Formula & Space group & Method & Result \\
\hline
Fe$_5$Co & P4/mmm, #123 & r2SCAN & maximum ρλ over the transport axes 11.5 ×10⁻¹⁶ Ω m²; spin polarization P of the electric current 57 % \\
Y$_5$Al$_4$ & C2/m, #12 & r2SCAN & Drude plasma energy ħΩ_p 2.12 eV; rms electron group velocity at E$_F$ 3.00 ×10⁵ m/s; ρ$_{0λ}$ product 35.4 ×10⁻¹⁶ Ω m²; minimum unscreened plasma frequency 1.91 eV; largest principal plasma frequency 2.46 eV; ρλ product along the best axis 27.9 ×10⁻¹⁶ Ω m² \\